{"compound": "Sr₃CaSe₄ (strontium calcium selenide)", "space_group": "Cmmm", "system": "at T = 600 K", "method": "r2SCAN+rVV10", "median mean free path of heat-carrying phonons [nm]": 18, "median group velocity v_g of the heat carriers [km/s]": 2.2, "median relaxation time τ of the heat carriers [ps]": 8.1}
{"compound": "BaMg2BiSb", "space_group": "P3m1", "system": "at 600 K", "method": "r2SCAN+rVV10", "median mean free path of heat-carrying phonons [nm]": 22, "median group velocity v_g of the heat carriers [km/s]": 1.7, "median relaxation time τ of the heat carriers [ps]": 13}